We ran r²SCAN+U on tetragonal CaY2Co2Si3O12 (space group I4_1/acd, tetragonal) and found that its unit cell volume (Z = 8) is 1770 Å³.